First-principles data

Task: estimate the r²SCAN+U shifted to the HSE06 gap result for niobium vanadium oxide (NbV2O6) [P1].
Answer: long-wavelength index of refraction 2.35, high-frequency relative permittivity 5.51, n at 589 nm 2.54, double refraction at long wavelengths 0.197, birefringence at 589 nm 0.365 and energy at which direct absorption first reaches 1 per micrometre 2.44 eV

Q: What does r²SCAN shifted to the HSE06 gap give for CeKON [R3m]?
A: The long-wavelength index of refraction is 2.23, the high-frequency relative permittivity is 4.95, the n at 589 nm is 2.38, the double refraction at long wavelengths is 0.334, the birefringence at 589 nm is 0.434 and the V-number is 9.0.

Q: What does r²SCAN shifted to the HSE06 gap with spin–orbit coupling give for CaBi3O13P3 [P21/m]?
A: The long-wavelength index of refraction is 1.95, the high-frequency relative permittivity is 3.81, the n at 589 nm is 2.02, the double refraction at long wavelengths is 0.075, the birefringence at 589 nm is 0.095 and the V-number is 18.

Task: estimate the r²SCAN shifted to the HSE06 gap result for RbC2AsO6 [C2/c].
Answer: long-wavelength index of refraction 1.61, high-frequency relative permittivity 2.61, n at 589 nm 1.63, double refraction at long wavelengths 0.187, birefringence at 589 nm 0.201 and V-number 45

Task: estimate the r²SCAN shifted to the HSE06 gap result for SmKP4O12 [C2/c].
Answer: long-wavelength index of refraction 1.60, high-frequency relative permittivity 2.57, n at 589 nm 1.62, double refraction at long wavelengths 0.028, birefringence at 589 nm 0.029 and V-number 79

Task: estimate the r²SCAN+U shifted to the HSE06 gap result for ZnMnF6 [P-31c].
Answer: long-wavelength index of refraction 1.70, high-frequency relative permittivity 2.88, n at 589 nm 1.73, double refraction at long wavelengths 0.021, birefringence at 589 nm 0.024 and V-number 27

Q: What does r²SCAN+rVV10 shifted to the HSE06 gap give for C10H12Cl2N2Si [C2/c]?
A: The long-wavelength index of refraction is 1.76, the high-frequency relative permittivity is 3.09, the n at 589 nm is 1.80, the double refraction at long wavelengths is 0.217, the birefringence at 589 nm is 0.238 and the V-number is 28.

Q: What does r²SCAN+rVV10 shifted to the HSE06 gap give for CsCaNpBr6 [P-31c]?
A: The long-wavelength index of refraction is 1.67, the high-frequency relative permittivity is 2.78, the n at 589 nm is 1.69, the double refraction at long wavelengths is 0.022, the birefringence at 589 nm is 0.027 and the V-number is 38.

Q: What does r²SCAN shifted to the HSE06 gap give for potassium manganese chromium selenide (KMnCrSe3) [P21/m]?
A: The long-wavelength index of refraction is 2.56, the high-frequency relative permittivity is 6.55, the n at 589 nm is 3.03, the double refraction at long wavelengths is 0.353, the birefringence at 589 nm is 0.779 and the energy at which direct absorption first reaches 1 per micrometre is 2.14 eV.

Q: What does r²SCAN+rVV10 shifted to the HSE06 gap give for AgIn3Te4 [P-4m2]?
A: The long-wavelength index of refraction is 3.03, the high-frequency relative permittivity is 9.19, the n at 589 nm is 2.95, the double refraction at long wavelengths is 0.465, the birefringence at 589 nm is 0.127 and the energy at which direct absorption first reaches 1 per micrometre is 1.13 eV.

Task: estimate the r²SCAN shifted to the HSE06 gap result for KCrSe2O8 [C2/m].
Answer: long-wavelength index of refraction 1.72, high-frequency relative permittivity 2.96, n at 589 nm 1.74, double refraction at long wavelengths 0.025, birefringence at 589 nm 0.024 and V-number 44

Q: What does r²SCAN shifted to the HSE06 gap give for lanthanum molybdenum nitride (LaMoN3) [P21/m]?
A: The long-wavelength index of refraction is 2.65, the high-frequency relative permittivity is 7.01, the n at 589 nm is 2.88, the double refraction at long wavelengths is 0.145, the birefringence at 589 nm is 0.167 and the energy at which direct absorption first reaches 1 per micrometre is 2.40 eV.

Task: estimate the r²SCAN+rVV10 shifted to the HSE06 gap result for C8H11Cl2N3O4 [P-1].
Answer: long-wavelength index of refraction 1.68, high-frequency relative permittivity 2.81, n at 589 nm 1.70, double refraction at long wavelengths 0.226, birefringence at 589 nm 0.246 and V-number 34

Task: estimate the r²SCAN+rVV10 shifted to the HSE06 gap result for C16H15NO3 [P-1].
Answer: long-wavelength index of refraction 1.80, high-frequency relative permittivity 3.24, n at 589 nm 1.88, double refraction at long wavelengths 0.406, birefringence at 589 nm 0.539 and V-number 10

Task: estimate the r²SCAN+rVV10 shifted to the HSE06 gap result for K2SnBr4 [P21212].
Answer: long-wavelength index of refraction 1.92, high-frequency relative permittivity 3.69, n at 589 nm 2.00, double refraction at long wavelengths 0.037, birefringence at 589 nm 0.044 and V-number 15

Task: estimate the r²SCAN shifted to the HSE06 gap result for Sr2Nb2O7 [Cmcm].
Answer: long-wavelength index of refraction 2.08, high-frequency relative permittivity 4.32, n at 589 nm 2.14, double refraction at long wavelengths 0.062, birefringence at 589 nm 0.068 and V-number 25
Measurements on Sr2Nb2O7 (Cmc21) find a refractive index of 2.17 (at 589 nm, greatest principal value).

Task: estimate the r²SCAN+rVV10 shifted to the HSE06 gap result for AlPTe4 [P-42c].
Answer: long-wavelength index of refraction 3.11, high-frequency relative permittivity 9.65, n at 589 nm 4.28, double refraction at long wavelengths 0.051, birefringence at 589 nm 0.244 and energy at which direct absorption first reaches 1 per micrometre 1.83 eV

Q: What does r²SCAN shifted to the HSE06 gap give for lithium barium scandium fluoride (LiBaScF6) [P-31c]?
A: The long-wavelength index of refraction is 1.46, the high-frequency relative permittivity is 2.12, the n at 589 nm is 1.46, the double refraction at long wavelengths is 0.005, the birefringence at 589 nm is 0.005 and the V-number is 87.

Task: estimate the r²SCAN+U shifted to the HSE06 gap result for pyrochlore In2Mn2O7.
Answer: long-wavelength index of refraction 2.45, high-frequency relative permittivity 6.02, n at 589 nm 2.61, V-number 11, energy at which direct absorption first reaches 1 per micrometre 3.24 eV and theoretical absorption onset energy minus bandgap 0.59 eV

Q: What does r²SCAN+U shifted to the HSE06 gap give for thallium uranium chloride (Tl2UCl6) [P21/c]?
A: The long-wavelength index of refraction is 1.81, the high-frequency relative permittivity is 3.29, the n at 589 nm is 1.85, the double refraction at long wavelengths is 0.011, the birefringence at 589 nm is 0.013 and the V-number is 31.

Task: estimate the r²SCAN+rVV10 shifted to the HSE06 gap result for Ru2Cs4OCl10 [Pbca].
Answer: long-wavelength index of refraction 2.21, high-frequency relative permittivity 4.89, n at 589 nm 2.88, double refraction at long wavelengths 0.302, birefringence at 589 nm 1.586 and energy at which direct absorption first reaches 1 per micrometre 1.70 eV

Q: What does r²SCAN+rVV10 shifted to the HSE06 gap give for C12H12BrIO2 [P-1]?
A: The long-wavelength index of refraction is 1.75, the high-frequency relative permittivity is 3.07, the n at 589 nm is 1.79, the double refraction at long wavelengths is 0.321, the birefringence at 589 nm is 0.367 and the V-number is 25.

Q: What does r²SCAN shifted to the HSE06 gap with spin–orbit coupling give for barium silver bismuth sulfide (Ba2Ag5BiS6) [C2/m]?
A: The long-wavelength index of refraction is 2.77, the high-frequency relative permittivity is 7.68, the n at 589 nm is 3.25, the double refraction at long wavelengths is 0.217, the birefringence at 589 nm is 0.559 and the energy at which direct absorption first reaches 1 per micrometre is 1.79 eV.

Task: estimate the r²SCAN+rVV10 shifted to the HSE06 gap result for potassium thallium bromide (K2Tl3Br5) [C2/m].
Answer: long-wavelength index of refraction 1.98, high-frequency relative permittivity 3.91, n at 589 nm 2.06, double refraction at long wavelengths 0.142, birefringence at 589 nm 0.165 and V-number 16

Task: estimate the r²SCAN+rVV10 shifted to the HSE06 gap result for C20H26CoF8N4O10 [P-1].
Answer: long-wavelength index of refraction 1.51, high-frequency relative permittivity 2.28, n at 589 nm 1.52, double refraction at long wavelengths 0.099, birefringence at 589 nm 0.103 and V-number 72

Task: estimate the r²SCAN shifted to the HSE06 gap result for lanthanum rhodium oxide (La3RhO7) [Cmcm].
Answer: long-wavelength index of refraction 2.67, high-frequency relative permittivity 7.16, n at 589 nm 3.01, double refraction at long wavelengths 0.127, birefringence at 589 nm 0.192 and energy at which direct absorption first reaches 1 per micrometre 1.25 eV

Task: estimate the r²SCAN+rVV10 shifted to the HSE06 gap result for Cs4Pm3HoS8 [R-3m].
Answer: long-wavelength index of refraction 2.18, high-frequency relative permittivity 4.77, n at 589 nm 2.29, double refraction at long wavelengths 0.070, birefringence at 589 nm 0.089 and V-number 14

Task: estimate the r²SCAN+rVV10 shifted to the HSE06 gap result for sodium lead lanthanum bromide (NaPbLaBr6) [P-31c].
Answer: long-wavelength index of refraction 1.94, high-frequency relative permittivity 3.77, n at 589 nm 2.00, double refraction at long wavelengths 0.024, birefringence at 589 nm 0.024 and V-number 20

Task: estimate the r²SCAN+rVV10 shifted to the HSE06 gap result for C30H44P2PtS2 [P-1].
Answer: long-wavelength index of refraction 1.84, high-frequency relative permittivity 3.39, n at 589 nm 1.92, double refraction at long wavelengths 0.417, birefringence at 589 nm 0.543 and V-number 13

Task: estimate the r²SCAN+rVV10 shifted to the HSE06 gap result for TcRb2I4Cl2 [C2/m].
Answer: long-wavelength index of refraction 2.19, high-frequency relative permittivity 4.80, n at 589 nm 2.59, double refraction at long wavelengths 0.268, birefringence at 589 nm 0.714 and energy at which direct absorption first reaches 1 per micrometre 2.20 eV

Task: estimate the r²SCAN shifted to the HSE06 gap result for MgI2O6 [P21].
Answer: long-wavelength index of refraction 1.92, high-frequency relative permittivity 3.67, n at 589 nm 1.96, double refraction at long wavelengths 0.174, birefringence at 589 nm 0.190 and V-number 29

Task: estimate the r²SCAN+rVV10 shifted to the HSE06 gap result for N2H8InF5 [C2/c].
Answer: long-wavelength index of refraction 1.43, high-frequency relative permittivity 2.05, n at 589 nm 1.44, double refraction at long wavelengths 0.017, birefringence at 589 nm 0.017 and V-number 87